{"compound": "tetragonal LiNbPt2", "space_group": "P4/mmm", "method": "TPSS", "remark": "doubtful", "average band velocity magnitude at EF [10⁵ m/s]": 5.467}
{"compound": "hexagonal CaAuAs", "space_group": "P-6m2", "method": "PET-OMAD-S (machine-learned potential)", "min. optical phonon freq. at Γ (imag. as negative) [1/cm]": 28.00}
{"compound": "rhombohedral FeCo3Sb12", "space_group": "R-3", "method": "r²SCAN", "density of states at the Fermi level [per eV per atom]": 0.005}
{"compound": "hexagonal BaZnSn", "space_group": "P6_3/mmc", "method": "r2SCAN + SOC", "remark": "The undoped crystal's own electrons and holes change the coefficient by 10 μV/K or more up to 10²⁰ per cm³ at 300 K, up to 10²⁰ at 600 K and up to 10²¹ at 900 K, and the second set's often at heavier doping and lower temperature too. Those values, of which some even have their sign reversed, hang on the overlap, and on giving electrons and holes the same relaxation time. r2SCAN can close a real gap", "undoped electrical conductivity over relaxation time along the a axis at room temperature [×10¹⁸ per Ω m s]": 61, "undoped electrical conductivity over relaxation time along the a axis at 600 K [×10¹⁸ per Ω m s]": 63, "undoped electrical conductivity over relaxation time along the a axis at 900 K [×10¹⁸ per Ω m s]": 67, "undoped electrical conductivity over relaxation time along the c axis at room temperature [×10¹⁸ per Ω m s]": 17, "undoped electrical conductivity over relaxation time along the c axis at 600 K [×10¹⁸ per Ω m s]": 17, "undoped electrical conductivity over relaxation time along the c axis at 900 K [×10¹⁸ per Ω m s]": 17}
{"compound": "hexagonal Ti3S4", "space_group": "P6_3/m", "method": "r²SCAN", "density of states at the Fermi level [per eV per atom]": 0.27}
{"compound": "HfSeTe", "space_group": "P3m1", "system": "+2% biaxial strain in the (0001) plane", "method": "optB88-vdW", "V/N [Å³/atom]": 29}
{"compound": "cubic calcium magnesium silicide", "space_group": "F-43m", "method": "PBEsol", "min. optical phonon freq. at Γ (imag. as negative) [1/cm]": 229.3, "birefringence n∥ − n⊥ relative to the optic axis": 0.000}
{"compound": "tetragonal RbPb2F5", "space_group": "I4/mmm", "method": "vdW-DF3-opt2", "bulk elastic modulus [GPa]": 31}
{"compound": "Fm-3m ZrB12(100) on Pm-3m LaSn3(100)", "method": "r2SCAN+rVV10", "work of separation (WoS) [J/m^2]": 2.08, "shortest nearest-neighbour distance across the interface [angstrom]": 2.34, "interfacial contact potential [eV]": 1.66}
{"compound": "trigonal Mg2HgZn5S8", "space_group": "P3m1", "system": "Sb_S (site 3 of 8), 1 of 24 replaced", "method": "PBEsol", "remark": "doubtful: the moment doesn't fit the electron count, so bands are partly filled on this k-mesh", "net μ_spin per cell [μB]": 0.714, "maximum spin magnetic moment on a single atom [μB]": 0.176}
{"compound": "hcp cadmium", "space_group": "P6_3/mmc", "system": "-0.75% axial strain in the [11-20] direction", "method": "r²SCAN", "remark": "doubtful: two programs disagree under PBEsol", "cell length c [angstrom]": 5.733, "maximum distance from Cd to its first-shell neighbors [angstrom]": 3.352, "mean ε_trans [%]": 0.386, "lab value": "unstrained Cd (hcp, P63/mmc): a = 2.979, c = 5.616 Å (polycrystal, 298 K, powder x-ray diffraction)"}
{"compound": "monoclinic neodymium disulfide", "space_group": "P2_1/c", "system": "temp. 600 K", "method": "r²SCAN", "phonon thermal conductivity in the a direction inside one 100 nm grain [W m-1 K-1]": 1.2, "lattice thermal conductivity along the b axis within a single 100 nm grain [W m-1 K-1]": 1.4, "grain-interior phonon thermal conductivity parallel to c at 100 nm grain size [W m-1 K-1]": 1.3}